Simulation summary

* amorphous 28.5Ga₂O₃·55.6SnO₂·11.9ZnO·4Al₂O₃: r2SCAN+rVV10 (remark: a learned potential made the glass; this method failed its lab check; its conductivities tend to be low) Allen-Feldman thermal conductivity at 100 K 0.437 W/(m·K), Allen-Feldman thermal conductivity at 150 K 0.588 W/(m·K), Allen-Feldman thermal conductivity at 200 K 0.692 W/(m·K), Allen-Feldman thermal conductivity at 250 K 0.766 W/(m·K), Allen-Feldman thermal conductivity at 400 K 0.885 W/(m·K), Allen-Feldman thermal conductivity at 500 K 0.921 W/(m·K)
* amorphous Al₀.₅₄Ca₀.₃Si₀.₁₆O₀.₇₄₅N₀.₄₅₇: r2SCAN+rVV10 (remark: a learned potential made the glass; this method failed its lab check; its conductivities tend to be low) Allen-Feldman thermal conductivity at 600 K 1.29 W/(m·K)
* amorphous 16.3Bi₂O₃·8.1TiO₂·75.6TeO₂: r2SCAN+rVV10 (remark: a learned potential made the glass; this method failed its lab check; its conductivities tend to be low) Allen-Feldman thermal conductivity at 600 K 0.549 W/(m·K)
* amorphous Sb37Ge31Se32: r2SCAN+rVV10 (remark: a learned potential made the glass; this method failed its lab check; its conductivities tend to be low) Allen-Feldman thermal conductivity at 100 K 0.156 W/(m·K), Allen-Feldman thermal conductivity at 150 K 0.164 W/(m·K), Allen-Feldman thermal conductivity at 200 K 0.167 W/(m·K), Allen-Feldman thermal conductivity at 250 K 0.169 W/(m·K), Allen-Feldman thermal conductivity at 400 K 0.170 W/(m·K), Allen-Feldman thermal conductivity at 500 K 0.171 W/(m·K)
* amorphous Zr₀.₅₄Y₀.₄₆O₁.₆₄N₀.₀₈₆: r2SCAN+rVV10 (remark: a learned potential made the glass; this method failed its lab check; its conductivities tend to be low) Allen-Feldman thermal conductivity at 600 K 1.08 W/(m·K)
* amorphous Si82Zn18 oxide: r2SCAN+rVV10 (remark: a learned potential made the glass; this method failed its lab check; its conductivities tend to be low) Allen-Feldman thermal conductivity at 100 K 0.439 W/(m·K), Allen-Feldman thermal conductivity at 150 K 0.599 W/(m·K), Allen-Feldman thermal conductivity at 200 K 0.709 W/(m·K), Allen-Feldman thermal conductivity at 250 K 0.789 W/(m·K), Allen-Feldman thermal conductivity at 400 K 0.932 W/(m·K), Allen-Feldman thermal conductivity at 500 K 0.984 W/(m·K)
* amorphous Zr82La18 oxynitride with 42% N: r2SCAN+rVV10 (remark: a learned potential made the glass; this method failed its lab check; its conductivities tend to be low) Allen-Feldman thermal conductivity at 600 K 1.04 W/(m·K)
* amorphous 38.9La₂O₃·26.4SrO·23.6ZrO₂·11.1TiO₂: r2SCAN+rVV10 (remark: a learned potential made the glass; this method failed its lab check; its conductivities tend to be low) Allen-Feldman thermal conductivity at 600 K 0.829 W/(m·K)
* amorphous Si41Al38Ca21 oxynitride with 50% N: r2SCAN+rVV10 (remark: a learned potential made the glass; this method failed its lab check; its conductivities tend to be low) Allen-Feldman thermal conductivity at 600 K 1.42 W/(m·K)
* amorphous Si61Y39 oxynitride with 27% N: r2SCAN+rVV10 (remark: a learned potential made the glass; this method failed its lab check; its conductivities tend to be low) Allen-Feldman thermal conductivity at 600 K 0.931 W/(m·K)
* amorphous Zr42Te58 oxide: r2SCAN+rVV10 (remark: a learned potential made the glass; this method failed its lab check; its conductivities tend to be low) Allen-Feldman thermal conductivity at 600 K 0.680 W/(m·K)
* amorphous Ge5S81Te14: r2SCAN+rVV10 (remark: a learned potential made the glass; this method failed its lab check; its conductivities tend to be low) Allen-Feldman thermal conductivity at 100 K 0.140 W/(m·K), Allen-Feldman thermal conductivity at 150 K 0.149 W/(m·K), Allen-Feldman thermal conductivity at 200 K 0.153 W/(m·K), Allen-Feldman thermal conductivity at 250 K 0.155 W/(m·K), Allen-Feldman thermal conductivity at 400 K 0.158 W/(m·K), Allen-Feldman thermal conductivity at 500 K 0.158 W/(m·K)
* amorphous (SnO₂)₀.₈₄₉(Al₂O₃)₀.₀₃₈(In₂O₃)₀.₀₃₈(ZnO)₀.₀₇₅: r2SCAN+rVV10 (remark: a learned potential made the glass; this method failed its lab check; its conductivities tend to be low) Allen-Feldman thermal conductivity at 600 K 0.941 W/(m·K)
* amorphous (In₂O₃)₀.₈₃₅(SnO₂)₀.₁₆₅: r2SCAN+rVV10 (remark: a learned potential made the glass; this method failed its lab check; its conductivities tend to be low) Allen-Feldman thermal conductivity at 600 K 0.923 W/(m·K)
* amorphous (SiO₂)₀.₉₇₄(Al₂O₃)₀.₀₂₆: r2SCAN+rVV10 (remark: a learned potential made the glass; the cells have voids; this method failed its lab check; its conductivities tend to be low) Allen-Feldman thermal conductivity at 600 K 1.11 W/(m·K)
* amorphous 54SnO₂·23ZnO·14ZrO₂·9WO₃: r2SCAN+rVV10 (remark: a learned potential made the glass; this method failed its lab check; its conductivities tend to be low) Allen-Feldman thermal conductivity at 600 K 0.878 W/(m·K)